Simulation summary

Compound; Symmetry; Functional; Result
MgZrIrCu; F-43m, #216; r2SCAN meta-GGA; "average net Bader charge per Mg atom 1.59 e; average net Bader charge per Zr atom 1.63 e; average net Bader charge per Ir atom -2.44 e; average net Bader charge per Cu atom -0.78 e"
barium stannate; R-3m, #166; r2SCAN meta-GGA; "average net Bader charge per Ba atom 1.63 e; average net Bader charge per Sn atom 2.49 e; average net Bader charge per O atom -1.37 e"
Ta3V3Sb2; R32, #155; r2SCAN meta-GGA; "average net Bader charge per Ta atom 0.21 e; average net Bader charge per V atom 0.56 e; average net Bader charge per Sb atom -1.17 e"
SrCoAgP; P4/nmm, #129; r2SCAN meta-GGA; "average net Bader charge per Sr atom 1.36 e; average net Bader charge per Co atom 0.10 e; average net Bader charge per Ag atom -0.47 e; average net Bader charge per P atom -0.99 e"